crystal; space group; theory; result
Mn3Ga4; R-3m; PET-OMat-S (machine-learned potential); unit-cell volume (hexagonal axes, Z = 3) 309.8 Å³
Y2Sc4TlPbC2; I4/mmm; r²SCAN; "unit cell volume 409.0 Å³; number of atoms in the cell 20"
terbium disulfide; P21/c; HSE06; "unit cell volume 242.4 Å³; number of formula units Z 4"
Ag2BaSiSe4; I-42m; r²SCAN; unit cell volume (Z = 2) 420.6 Å³
LiBiO3; R3; PBEsol; cell volume V (hexagonal axes, 60 atoms) 753.6 Å³
V3Pd2Pt; P4/mmm; PBEsol; "volume of the unit cell (6 atoms) 82.03 Å³; volume per atom 13.67 Å³"
TaCo6Ge5; Cmmm; PBEsol; "conventional cell volume (Z = 2) 291.5 Å³; volume per atom 12.15 Å³"
KSnI2Br; Amm2; PBEsol; "conventional cell volume 882.4 Å³; number of formula units Z 4; volume per atom 44.12 Å³"